Calculated properties

compound	symmetry	system	theory	result
ZnCrN2	Pna2_1, #33	for T = 600 K	DFT (r2SCAN)	size of cubic forces relative to harmonic forces in per cent for classical thermal motion 25; percent of heat-carrying phonon scattering due to four-phonon processes 12; coherences' conductivity κC as a percentage of total lattice thermal conductivity 3
MnCN2	R-3m, #166	for T = 300 K	DFT (r2SCAN)	size of cubic forces relative to harmonic forces in per cent for classical thermal motion 16; percent of heat-carrying phonon scattering due to four-phonon processes 21; coherences' conductivity κC as a percentage of total lattice thermal conductivity 4
Ca(SCN)2	C2/c, #15	for T = 300 K	DFT (r2SCAN)	size of cubic forces relative to harmonic forces in per cent for classical thermal motion 17
NaMnAs	P4/nmm, #129	for T = 600 K	DFT (r2SCAN)	size of cubic forces relative to harmonic forces in per cent for classical thermal motion 29; percent of heat-carrying phonon scattering due to four-phonon processes 18; coherences' conductivity κC as a percentage of total lattice thermal conductivity 6
ordered Hg0.25Cd0.75Se	P-43m, #215	for T = 300 K	r²SCAN+rVV10	size of cubic forces relative to harmonic forces in per cent for classical thermal motion 25; percent of heat-carrying phonon scattering due to four-phonon processes 48; coherences' conductivity κC as a percentage of total lattice thermal conductivity 9
Ga2Se2S	Cc, #9	for T = 600 K	DFT (r2SCAN)	size of cubic forces relative to harmonic forces in per cent for classical thermal motion 25; percent of heat-carrying phonon scattering due to four-phonon processes 18; coherences' conductivity κC as a percentage of total lattice thermal conductivity 5
Nb2O5	P2_12_12_1, #19	for T = 300 K	DFT (r2SCAN)	size of cubic forces relative to harmonic forces in per cent for classical thermal motion 14; percent of heat-carrying phonon scattering due to four-phonon processes 11; coherences' conductivity κC as a percentage of total lattice thermal conductivity 17
GaAlO3	Pna2_1, #33	for T = 300 K	DFT (r2SCAN)	size of cubic forces relative to harmonic forces in per cent for classical thermal motion 13; percent of heat-carrying phonon scattering due to four-phonon processes 21; coherences' conductivity κC as a percentage of total lattice thermal conductivity 31
melilite-type Ho2Be2SiO7	-	for T = 300 K	DFT (r2SCAN)	size of cubic forces relative to harmonic forces in per cent for classical thermal motion 14; percent of heat-carrying phonon scattering due to four-phonon processes 9; coherences' conductivity κC as a percentage of total lattice thermal conductivity 7
Mn2(HPO3)F2	Pnma	at 600 K	r²SCAN+U	size of cubic forces relative to harmonic forces in per cent for classical thermal motion 23; percent of heat-carrying phonon scattering due to four-phonon processes 16; coherences' conductivity κC as a percentage of total lattice thermal conductivity 34
Sr2SnSe3F2	Pnma	at 300 K	DFT (r2SCAN)	size of cubic forces relative to harmonic forces in per cent for classical thermal motion 20; percent of heat-carrying phonon scattering due to four-phonon processes 14; coherences' conductivity κC as a percentage of total lattice thermal conductivity 24
CsDyCdTe3	Cmcm, #63	for T = 300 K	r²SCAN+rVV10	size of cubic forces relative to harmonic forces in per cent for classical thermal motion 22; percent of heat-carrying phonon scattering due to four-phonon processes 13; coherences' conductivity κC as a percentage of total lattice thermal conductivity 7
Ba3Sc2H2O5	I4/mmm, #139	for T = 600 K	DFT (r2SCAN)	size of cubic forces relative to harmonic forces in per cent for classical thermal motion 20; percent of heat-carrying phonon scattering due to four-phonon processes 17; coherences' conductivity κC as a percentage of total lattice thermal conductivity 15
wurtzite ZnSe	P6_3mc, #186	for T = 300 K	DFT (r2SCAN)	size of cubic forces relative to harmonic forces in per cent for classical thermal motion 21; percent of heat-carrying phonon scattering due to four-phonon processes 17; coherences' conductivity κC as a percentage of total lattice thermal conductivity 0.00
CuMnO3	P-1	at 300 K	r²SCAN+U	size of cubic forces relative to harmonic forces in per cent for classical thermal motion 14; percent of heat-carrying phonon scattering due to four-phonon processes 6; coherences' conductivity κC as a percentage of total lattice thermal conductivity 2
NdSe2	P2_1/c, #14	for T = 600 K	r²SCAN+rVV10	size of cubic forces relative to harmonic forces in per cent for classical thermal motion 22; percent of heat-carrying phonon scattering due to four-phonon processes 10; coherences' conductivity κC as a percentage of total lattice thermal conductivity 17